DFT results

Q: What does DFT-r2SCAN give for MnFe2SnC (C2/m)?
A: The net moment is 0.00 μB/atom.

Q: What does DFT-HSE06 give for Rb2HgF6 (Fm-3m, No. 225)?
A: The calculated least direct gap is 2.50 eV and the calculated band gap with spin-orbit coupling is 2.39 eV.

Q: What does DFT-HSE06 give for LiCuPO4 (Pnma) (element: Li)?
A: The mean binding energy of the Li is 5.05 eV, the mean voltage for removing all the Li is 5.05 V, the swelling with the Li, against the emptied crystal is -12.5 %, the energy above rivals with all the Li removed is 203 meV per atom and the calculated band gap with all the Li removed is 1.45 eV.

Task: estimate the DFT-r2SCAN result for TiFe (Pm-3m, No. 221) (elements: metals).
Answer: energy of the cheapest swap of two unlike atoms 2.27 eV

Task: estimate the DFT-r2SCAN result for AuGaO2 (R-3m, No. 166) (temperature: 300).
Answer: lattice thermal conductivity in its best direction at 300 K by the Boltzmann equation in r2SCAN 27.95 W/(m K), mean lattice thermal conductivity with one isotope of each element at 300 K by the Boltzmann equation in r2SCAN 22.83 W/(m K), share of the heat-carrying phonons' scattering that is by four-phonon collisions at 300 K by the Boltzmann equation in r2SCAN 13.6 %, free path beyond which half of the heat is carried at 300 K by the Boltzmann equation in r2SCAN 60.2 nm, lattice thermal conductivity along a at 300 K by the Boltzmann equation in r2SCAN 20.09 W/(m K) and lattice thermal conductivity along b at 300 K by the Boltzmann equation in r2SCAN 20.09 W/(m K)

In the lab, Bi2O3 (phase not stated) shows a band gap of 2.8 eV (n-type).
Task: estimate the DFT-HSE06 result for HP-bismuth trioxide (P31c, No. 159).
Answer: calculated band gap 2.63 eV

Q: What does DFT-r2SCAN give for CaCdPb (P-62m, No. 189)?
A: The states at the Fermi level per eV per atom of its element (Ca 3d) is 0.092, the states at the Fermi level per eV per atom of its element (Cd 4d) is 0.005, the states at the Fermi level per eV per atom of its element (Pb 6s) is 0.026 and the states at the Fermi level per eV per atom of its element (Pb 6p) is 0.20.

In experiments on GaAs (F-43m), the linear thermal expansion coefficient is 6 10⁻⁶/K (approximate) and the Grüneisen parameter is 0.75 (high-temperature value, thermal expansion).
Task: estimate the DFT-r2SCAN result for zinc-blende gallium(III) arsenide (F-43m, No. 216).
Answer: mean linear thermal expansion at 300 K 6.4 ppm/K, mean linear thermal expansion from 300 to 1000 K 7.0 ppm/K, fully quasi harmonic thermal expansion at 300 K 6.6 ppm/K, mean Gruneisen parameter at 300 K 0.82, thermal pressure at 300 K 1.4 MPa/K and zero point swelling 0.37 % of volume